Simulation summary

Within PBE, Y7As3 in P63mc is found to have a cell volume of 534.2 Å³ and a number of formula units Z of 2.